First-principles data

When FeTiO$_4$ (C222) is calculated with GGA-PBEsol, the magnetic moment per formula unit is 0.01 μB.
When ReMgSr$_2$O$_6$ (Fm$\bar{3}$m) is calculated with SCAN (remark: doubtful: the smearing may have much effect on the result), the magnetic moment per formula unit is 0.00 μB.
When CoPd3 (P4/mmm) is calculated with HSE, the magnetic moment per formula unit is 3.16 μB.
When Ag16Sn7WTe16Se8 (Pm) is calculated with r2SCAN+rVV10, the magnetic moment per formula unit is 0.00 μB.
We ran HSE06+D3 on SnHgS$_3$ (P2$_1$/m) and found that its magnetic moment per formula unit is 0.00 μB.
When Ni$_8$CoFe$_2$Mn (P4/mmm) is calculated with DFT-LDA (remark: another spin order may be lower), the magnetic moment per formula unit is 14.60 μB.
We ran GGA-PBEsol on Ni$_4$Ir (Immm) (remark: another spin order may be lower) and found that its magnetic moment per formula unit is 1.66 μB.
We ran r²SCAN on NaLiSc2O4 (Imma) and found that its magnetic moment per formula unit is 0.00 μB.